First-principles data

At the DFT-LDA level, zinc blende magnesium selenide in F-43m shows a volume of the conventional unit cell of 202.5 Å³, a number of formula units Z of 4 and a volume per atom of 25.31 Å³. At the r2SCAN meta-GGA level, Li6CSe in P-6m2 shows a volume of the conventional unit cell (8 atoms) of 105.2 Å³. According to r²SCAN+rVV10, monoclinic CsInTe2 in C2/c has a volume of the conventional unit cell of 2746 Å³ and a number of formula units Z of 16. According to r2SCAN meta-GGA, tetragonal MnCo2Al in P42/mmc has a volume of the conventional unit cell of 182.8 Å³, a number of atoms in the cell of 16 and a volume per atom of 11.42 Å³. According to MACE-MPA-0 (machine-learned potential), tetragonal tricobalt boride in I-42m has a volume of the conventional unit cell of 298.1 Å³ and a number of formula units Z of 8. According to r²SCAN0, orthorhombic LaPt in Cmcm has a volume of the conventional unit cell of 202.7 Å³ and a number of formula units Z of 4. According to MACE-MPA-0 (machine-learned potential), BaAg2PtAu in I4mm has a volume of the conventional unit cell of 242.5 Å³ and a number of formula units Z of 2. According to optB88-vdW, cubic SiSn in Pm-3m has a volume of the conventional unit cell of 46.07 Å³ and a number of formula units Z of 1. According to MACE-MPA-0 (machine-learned potential), tetragonal ErTiGe in P4/nmm has a volume of the conventional unit cell (6 atoms) of 122.0 Å³. According to DFT (PBEsol), NaLa2TlSe3S in Pm has a volume of the conventional unit cell of 231.3 Å³, a number of formula units Z of 1 and a volume per atom of 28.91 Å³. According to PET-MAD-S 1.6+D3(BJ) (machine-learned potential), trigonal In4Se3S in P3m1 has a volume of the conventional unit cell of 227.5 Å³ and a number of formula units Z of 1. According to DFT (PBEsol), RuCu2Ti in F-43m has a volume of the conventional unit cell (16 atoms) of 207.8 Å³ and a volume per atom of 12.99 Å³. According to SOGGA, cubic double perovskite strontium aluminum niobate has a volume of the conventional unit cell (Z = 4) of 466.4 Å³. At the rSCAN level, wolfram shows a volume of the conventional unit cell (2 atoms) of 31.86 Å³. According to PET-OMAD-S (machine-learned potential), 2H-BaNiO3 in P63/mmc has a volume of the conventional unit cell of 129.9 Å³, a number of formula units Z of 2 and a volume per atom of 12.99 Å³. According to SevenNet-l3i5 (machine-learned potential), rhombohedral Ta5CN4 in R-3m has a volume of the conventional unit cell (hexagonal axes) of 326.5 Å³, a number of formula units Z of 3 and a volume per atom of 10.88 Å³. According to r2SCAN meta-GGA, cubic PrPt3 in Pm-3m has a volume of the conventional unit cell (4 atoms) of 73.96 Å³ and a volume per atom of 18.49 Å³. At the DFT (PBEsol) level, NbB2 in I41/amd shows a volume of the conventional unit cell (Z = 4) of 109.0 Å³. At the MACE-MPA-0 (machine-learned potential) level, triclinic AgAuGa2S8 in P-1 shows a volume of the conventional unit cell of 243.0 Å³ and a number of formula units Z of 1. According to SCAN, hexagonal KSnAs in P63mc has a volume of the conventional unit cell of 188.7 Å³, a number of formula units Z of 2 and a volume per atom of 31.46 Å³. According to HSE06 hybrid DFT, tetragonal copper cadmium germanium selenide has a volume of the conventional unit cell (Z = 2) of 374.2 Å³ and a volume per atom of 23.39 Å³. According to r2SCAN meta-GGA, orthorhombic CsRbAs3 in Fmmm has a volume of the conventional unit cell of 1535 Å³ and a number of atoms in the cell of 40. According to SevenNet-l3i5 (machine-learned potential), monoclinic AgCuO2 in C2/m has a volume of the conventional unit cell of 102.3 Å³ and a number of formula units Z of 2. At the DFT (PBE) level, rhombohedral Li2ZrMoO6 in R3 shows a volume of the conventional unit cell (hexagonal axes) of 331.3 Å³ and a number of atoms in the cell of 30. At the DFT (PBEsol) level, Ga5AlPN5 in Cm shows a volume of the conventional unit cell (24 atoms) of 299.2 Å³. At the DFT (PBE) level, columbium shows a volume of the conventional unit cell of 36.05 Å³ and a number of atoms in the cell of 2. According to DFT (PBE), MnP-type ZrTe in Pnma has a volume of the conventional unit cell of 198.4 Å³ and a number of formula units Z of 4. According to PBE+U, tetragonal RbKCo2F6 in P4/mmm has a volume of the conventional unit cell of 142.8 Å³ and a number of atoms in the cell of 10. At the MS-PBEl level, rhombohedral Ba2CuZn in R3m shows a volume of the conventional unit cell (hexagonal axes, Z = 3) of 464.9 Å³. At the r2SCAN meta-GGA level, tetragonal Fe6CoGe in P4/mmm shows a volume of the conventional unit cell of 95.20 Å³ and a number of atoms in the cell of 8. According to r²SCAN+U, tetragonal Rb2SrU2O7 in I4/mmm has a volume of the conventional unit cell of 430.1 Å³ and a number of atoms in the cell of 24. According to rev-vdW-DF2, trigonal HfZrWSe6 in P3m1 has a volume of the conventional unit cell (9 atoms) of 208.6 Å³ and a volume per atom of 23.18 Å³.